{"formula": "Hf3VCN3", "sg": "I4mm", "xc": "HSE06", "remark": "not the ground state", "magnetic moment per formula unit [μB]": 2.35}
{"formula": "trigonal SnNF", "sg": "P-3m1", "xc": "vdW-DF-cx", "magnetic moment per formula unit [μB]": 0.00}
{"formula": "orthorhombic SrAg2SnO4", "sg": "Pbcm", "xc": "r²SCAN", "magnetic moment per formula unit [μB]": 0.00}
{"formula": "rhombohedral MgGd3O", "sg": "R-3m", "xc": "r²SCAN", "magnetic moment per formula unit [μB]": 0.00}
{"formula": "orthorhombic Ba2MnAs2", "sg": "Ibam", "xc": "PBE", "magnetic moment per formula unit [μB]": 0.00}
{"formula": "orthorhombic ScMnFeCoC", "sg": "Pmmm", "xc": "PBEsol", "remark": "another spin order may be lower", "magnetic moment per formula unit [μB]": 2.53}
{"formula": "D03-ordered triiron aluminide", "xc": "r²SCAN", "magnetic moment per formula unit [μB]": 7.43}
{"formula": "tetragonal CoBe2", "sg": "I4/mmm", "xc": "r²SCAN", "magnetic moment per formula unit [μB]": 0.00}
{"formula": "BiMg2O2(PO4)", "sg": "Cmcm", "xc": "r²SCAN", "magnetic moment per formula unit [μB]": 0.00}
{"formula": "orthorhombic Na4Si5O12", "sg": "Ima2", "xc": "r2SCAN+rVV10", "magnetic moment per formula unit [μB]": 0.00}
{"formula": "tetragonal YNi2B2C (yttrium nickel borocarbide)", "sg": "I4/mmm", "xc": "r²SCAN", "magnetic moment per formula unit [μB]": 0.00}
{"formula": "Ni2Pd13", "sg": "P-1", "xc": "r²SCAN", "magnetic moment per formula unit [μB]": 6.70}